LDA run on SnGeSiS₆ (space group Cc, #9) finished: unit-cell volume = 805.2 Å³, number of atoms in the cell = 36